Simulation summary

intermetallic HfCr5Ga2 (P-4m2)
functional: SOGGA
unit cell volume (8 atoms): 102.5 Å³

Zn2CoMnO4 (zinc cobalt manganese oxide) (Pm)
functional: r²SCAN+U
unit cell volume (Z = 1): 97.84 Å³

orthorhombic barium disilicide
functional: LAK
unit cell volume: 728.9 Å³
number of atoms in the cell: 24
volume per atom: 30.37 Å³

Ti4TaN5 (titanium tantalum nitride) (Immm)
functional: GGA-PBEsol
unit cell volume (20 atoms): 191.4 Å³

Cs2S2O8 (C2/m)
functional: r²SCAN+rVV10
unit cell volume (24 atoms): 490.8 Å³

Pd3S2 (R32)
functional: HISS
unit cell volume (hexagonal axes): 255.2 Å³
number of atoms in the cell: 15

Ba2ZrPbO6 (barium zirconium lead oxide) (P4/mmm)
functional: r²SCAN
unit cell volume: 152.7 Å³
number of atoms in the cell: 10
volume per atom: 15.27 Å³

Al4Co4Ni4CuAg3 (Immm)
functional: GGA-PBEsol
unit cell volume: 390.6 Å³
number of atoms in the cell: 32
volume per atom: 12.21 Å³

intermetallic Hf2CuAuZn8 (Immm)
functional: r²SCAN
unit cell volume (Z = 2): 367.9 Å³

intermetallic Mo6PtAl (Pm-3)
functional: MACE-MPA-0 (machine-learned potential)
unit cell volume (8 atoms): 125.3 Å³
volume per atom: 15.67 Å³

intermetallic Fe6Co5Pd (Pmmm)
functional: SevenNet-l3i5 (machine-learned potential)
unit cell volume (Z = 1): 141.4 Å³

CaRh2B2 (calcium rhodium boride) (Fddd)
functional: r²SCAN
unit cell volume: 574.4 Å³
number of atoms in the cell: 40

1T-tin(IV) selenide
functional: SCAN
unit cell volume: 81.96 Å³
number of formula units Z: 1

BaZnGa (P-6m2)
functional: GGA-PBEsol
unit cell volume (Z = 1): 82.29 Å³

TiVO4 (titanium vanadium oxide) (I-4m2)
functional: PET-OMat-S (machine-learned potential)
unit cell volume: 139.3 Å³
number of atoms in the cell: 12
volume per atom: 11.61 Å³

CsCl-type RhGa
functional: SevenNet-l3i5 (machine-learned potential)
unit cell volume (Z = 1): 28.15 Å³